Simulation summary

rev-vdW-DF2 gives monoclinic PbSiO₃ (space group P2/c, monoclinic) a unit-cell volume of 902.4 Å³ and a number of atoms in the cell of 60.